Calculated properties

Crystal  Space group  Theory  G [GPa]  Elastic modulus [GPa]  Poisson ratio (ν)  D$_{calc}$ [g/cm3]  Bulk modulus under hydrostatic loading [GPa]  Universal elastic anisotropy index
Ba$_2$Ni$_9$B$_6$  R$\bar{3}$c  DFT (r2SCAN)  51.2  138  0.35  6.98  151  2.6